DFT results

[PBEsol] Co4Pd in C2/m (remark: another spin order may be lower): magnetic moment per formula unit = 7.07 μB
[PBEsol] MnFeNi2 in Pmmm (remark: not the ground state): magnetic moment = 4.86 μB per formula unit
[r2SCAN+rVV10] 1T-silicon ditelluride: magnetic moment = 0.00 μB per formula unit
[r2SCAN+rVV10] YNbPd2Se5 in P1: net magnetic moment = 0.12 μB per formula unit
[PBEsol] Mn3PtNi2 in Pmma (remark: another spin order may be lower): net moment = 12.84 μB/formula unit
[r2SCAN] alpha-tantalum hemicarbide: total magnetic moment per formula unit = 0.00 μB
[r2SCAN] scandium niobate (ScNbO4) in Cmcm: magnetic moment per formula unit = 0.00 μB
[r2SCAN+U] Sr16Cu7MoO28 in P1 (remark: the magnetic order is undecided): magnetic moment per formula unit = 1.00 μB
[revTPSS] BaCa2CuSi2O8 in P-3m1 (remark: another spin order may be lower): magnetic moment per formula unit = 1.00 μB
[PBEsol+SOC] Fe3Ni2 in C2/m: M_tot per f.u. = 8.74 μB
[r2SCAN] Rb3Mn2F9 in P63/mmc (remark: another spin order may be lower): net magnetic moment = 7.99 μB per formula unit
[r2SCAN+U] cesium pentatitanate (Cs2Ti5O11) in C2/m: net magnetic moment = 0.00 μB per formula unit
[r2SCAN+rVV10] FeInIrS5 in C2/m: net moment = 0.00 μB/formula unit
[vdW-DF-cx] gillespite (BaFeSi4O10) (remark: in its own antiferromagnetic order): magnetic moment = 0.00 μB per formula unit
[r2SCAN+U] MgNi2O4 in I41/amd: total spin moment per formula unit = 2.00 μB
[r2SCAN] K2Mo3O10 in C2/c: total spin moment = 0.00 μB/formula unit
[r2SCAN] Ni4AlSi3 in P-6m2: magnetic moment = 0.00 μB per formula unit
[HSE06] GaAlAs2 in Pna21: magnetic moment per formula unit = 0.00 μB
[r2SCAN] MgCoP in Pnma: magnetic moment = 0.00 μB/formula unit
[PBE] TmRh3B in Pm-3m (remark: 4f moments left out): total spin moment = 0.00 μB per formula unit
[r2SCAN] Ir4Co in I4/m (remark: doubtful: two programs disagree under PBEsol; other calculations of this phase find no net moment): total spin moment = 2.45 μB per formula unit
[r2SCAN] Na4Al3Si3O12(NO3) in Ccc2: magnetic moment = 0.00 μB/formula unit
[PBEsol] FePt2Ni in Pmmm: magnetic moment = 4.08 μB/formula unit
[r2SCAN] Sr11O10S in R-3m: total magnetic moment per formula unit = 0.00 μB